First-principles data

Q: What does HSE06 + spin-orbit coupling give for hole carriers in defect chalcopyrite ZnAl₂Se₄?
A: The peak thermoelectric power factor per relaxation time at 300 K for a thermopower magnitude of 100 μV/K or more is 14 ×10¹⁰ W/(m K² s).

Task: estimate the r2SCAN + spin-orbit coupling result for conduction-band electrons in BaSr₂Hf₂O₇ (No. 139).
Answer: maximum PF/τ at 300 K 5.5 ×10¹⁰ W/(m K² s), maximum PF/τ at 600 K 13 ×10¹⁰ W/(m K² s) and maximum PF/τ at 900 K 25 ×10¹⁰ W/(m K² s)

Q: What does r2SCAN + spin-orbit coupling give for holes in BaCuSb (P63/mmc) (remark: The undoped crystal's own electrons and holes change the coefficient by 10 μV/K or more up to 10²⁰ per cm³ at 300 K, up to 10²⁰ at 600 K and up to 10²⁰ at 900 K, and the second set's often at heavier doping and lower temperature too. Those values, of which some even have their sign reversed, hang on the overlap, and on giving electrons and holes the same relaxation time. r2SCAN can close a real gap. HSE06 gives these bands no gap)?
A: The maximum PF/τ at 300 K is 2.8 ×10¹⁰ W/(m K² s), the maximum PF/τ at 600 K is 8.8 ×10¹⁰ W/(m K² s) and the maximum PF/τ at 900 K is 18 ×10¹⁰ W/(m K² s).

Q: What does r2SCAN + spin-orbit coupling give for holes in AuSiP (R3m) (remark: The undoped crystal's own electrons and holes change the coefficient by 10 μV/K or more up to 10¹⁹ per cm³ at 900 K, and the second set's often at heavier doping and lower temperature too. Those values hang on the gap, and on giving electrons and holes the same relaxation time. r2SCAN usually makes a gap too narrow. HSE06 gives these bands a gap of 1.34 eV)?
A: The maximum PF/τ at 300 K is 99 ×10¹⁰ W/(m K² s), the maximum PF/τ at 600 K is 190 ×10¹⁰ W/(m K² s) and the maximum PF/τ at 900 K is 240 ×10¹⁰ W/(m K² s).

Q: What does r2SCAN + spin-orbit coupling give for conduction-band electrons in defect chalcopyrite CdGa₂Se₄ (No. 82)?
A: The maximum PF/τ at 300 K is 1.7 ×10¹⁰ W/(m K² s), the maximum PF/τ at 600 K is 4.6 ×10¹⁰ W/(m K² s) and the maximum PF/τ at 900 K is 8.5 ×10¹⁰ W/(m K² s).

Q: What does HSE06 + spin-orbit coupling give for hole carriers in Li₆WN₄ (No. 137)?
A: The maximum PF/τ at 300 K is 11 ×10¹⁰ W/(m K² s), the maximum PF/τ at 600 K is 30 ×10¹⁰ W/(m K² s) and the maximum PF/τ at 900 K is 42 ×10¹⁰ W/(m K² s).

Q: What does HSE06 + spin-orbit coupling give for hole carriers in ordered Mg₀.₇₅Hg₀.₂₅Se (No. 215)?
A: The maximum PF/τ at 300 K is 10 ×10¹⁰ W/(m K² s), the maximum PF/τ at 600 K is 35 ×10¹⁰ W/(m K² s) and the maximum PF/τ at 900 K is 55 ×10¹⁰ W/(m K² s).

Q: What does r2SCAN + spin-orbit coupling give for hole carriers in tetragonal BiOBr?
A: The maximum PF/τ at 300 K is 28 ×10¹⁰ W/(m K² s), the maximum PF/τ at 600 K is 55 ×10¹⁰ W/(m K² s) and the maximum PF/τ at 900 K is 71 ×10¹⁰ W/(m K² s).

Q: What does r2SCAN + spin-orbit coupling give for hole carriers in PtSnO₄ (No. 109) (remark: The undoped crystal's own electrons and holes change the coefficient by 10 μV/K or more up to 10¹⁸ per cm³ at 900 K, and the second set's often at heavier doping and lower temperature too. Those values hang on the gap, and on giving electrons and holes the same relaxation time. r2SCAN usually makes a gap too narrow. HSE06 gives these bands a gap of 2.63 eV)?
A: The maximum PF/τ at 300 K is 14 ×10¹⁰ W/(m K² s), the maximum PF/τ at 600 K is 19 ×10¹⁰ W/(m K² s) and the maximum PF/τ at 900 K is 20 ×10¹⁰ W/(m K² s).

Task: estimate the HSE06 + spin-orbit coupling result for hole carriers in Ca₅Al₂Sb₆ (No. 55).
Answer: maximum PF/τ at 300 K 11 ×10¹⁰ W/(m K² s), maximum PF/τ at 600 K 20 ×10¹⁰ W/(m K² s) and maximum PF/τ at 900 K 25 ×10¹⁰ W/(m K² s)

Task: estimate the r2SCAN + spin-orbit coupling result for hole carriers in Li₅ReN₄ (No. 59).
Answer: maximum PF/τ at 300 K 19 ×10¹⁰ W/(m K² s), maximum PF/τ at 600 K 32 ×10¹⁰ W/(m K² s) and maximum PF/τ at 900 K 35 ×10¹⁰ W/(m K² s)

Task: estimate the r2SCAN + spin-orbit coupling result for holes in SrTiV2O8 (C2/m).
Answer: maximum PF/τ at 300 K 8.5 ×10¹⁰ W/(m K² s), maximum PF/τ at 600 K 18 ×10¹⁰ W/(m K² s) and maximum PF/τ at 900 K 24 ×10¹⁰ W/(m K² s)

Q: What does r2SCAN + spin-orbit coupling give for conduction-band electrons in Hg₂CdTe₃ (No. 9) (remark: The undoped crystal's own electrons and holes change the coefficient by 10 μV/K or more up to 10¹⁸ per cm³ at 300 K, up to 10¹⁸ at 600 K and up to 10¹⁹ at 900 K, and the second set's often at heavier doping and lower temperature too. Those values hang on the gap, and on giving electrons and holes the same relaxation time. r2SCAN can close a real gap. HSE06 gives these bands a gap of 0.18 eV)?
A: The maximum PF/τ at 300 K is 0.53 ×10¹⁰ W/(m K² s), the maximum PF/τ at 600 K is 1.8 ×10¹⁰ W/(m K² s) and the maximum PF/τ at 900 K is 3.9 ×10¹⁰ W/(m K² s).

Q: What does r2SCAN + spin-orbit coupling give for electrons in SrSi2O5 (Cmce)?
A: The maximum PF/τ at 300 K is 2.8 ×10¹⁰ W/(m K² s), the maximum PF/τ at 600 K is 8.3 ×10¹⁰ W/(m K² s) and the maximum PF/τ at 900 K is 14 ×10¹⁰ W/(m K² s).

Task: estimate the r2SCAN + spin-orbit coupling result for hole carriers in Li₃VO₄·8H₂O (No. 1) (remark: The holes are so heavy that they may hop rather than move in bands, which the calculation assumes).
Answer: maximum PF/τ at 300 K 3.8 ×10¹⁰ W/(m K² s), maximum PF/τ at 600 K 3.5 ×10¹⁰ W/(m K² s) and maximum PF/τ at 900 K 2.8 ×10¹⁰ W/(m K² s)

Task: estimate the r2SCAN + spin-orbit coupling result for conduction-band electrons in Bi₄Ti₃O₁₂ (No. 139).
Answer: peak thermoelectric power factor per relaxation time at 300 K for a thermopower magnitude of 100 μV/K or more 2.8 ×10¹⁰ W/(m K² s) and peak thermoelectric power factor per relaxation time at 600 K for a thermopower magnitude of 100 μV/K or more 8.8 ×10¹⁰ W/(m K² s)